crystal, space group, method, remark, result
In2SnS2Te2, I-4m2, GGA-PBE, -, unit cell volume 396.9 Å³; number of atoms in the cell 14
TaV2MoO6, R3, r²SCAN, doubtful, unit-cell volume (hexagonal axes) 330.4 Å³; number of formula units Z 3; volume per atom 11.01 Å³
InN, F-43m, mBEEF, -, volume of the unit cell 125.6 Å³; number of atoms in the cell 8; volume per atom 15.70 Å³
HfAgZn2, Fm-3m, GGA-PBEsol, -, unit cell volume 255.7 Å³; number of atoms in the cell 16; volume per atom 15.98 Å³
Zn2PtSi, I4_1/amd, r2SCANh, -, volume of the unit cell (16 atoms) 403.7 Å³
ReMoS2Te2, Imm2, r²SCAN, -, volume of the unit cell (Z = 4) 532.2 Å³
B2 AgSc, Pm-3m, "MACE-MPA-0 (a learned potential that was trained on PBE), at its own relaxed structure and not DFT's", -, cell volume 40.86 Å³; number of atoms in the cell 2
GaInSTe, R3m, r2SCAN+D3(BJ), -, "unit cell volume (hexagonal axes, 12 atoms) 341.8 Å³"
IrRh6Li7B4, Cmmm, r²SCAN, -, cell volume 445.0 Å³; number of formula units Z 2; volume per atom 12.36 Å³
Ba2STe, R-3m, AM05, -, unit-cell volume (hexagonal axes) 447.3 Å³; number of formula units Z 3
Al2NbTa, I4/mmm, r²SCAN, -, unit cell volume 133.0 Å³; number of formula units Z 2; volume per atom 16.62 Å³
GaIn3Sb2As2, P3m1, GGA-PBE, -, volume of the conventional unit cell 256.6 Å³; number of formula units Z 1; volume per atom 32.07 Å³